formula  symmetry  case  method  result
CoIn4Y  Pmma  -  DFT (r2SCAN)  5p-projected electron count per In site in the occupied bands 2.2; centre of gravity of the occupied In 5p states with respect to the Fermi energy -3.71 eV
CoTe  P4/nmm  Br substitutional on Te, 1 in every 16 substituted  DFT (LDA)  density of states N(E) averaged over approximately E_F ± 0.4 eV 1.029 states/eV per atom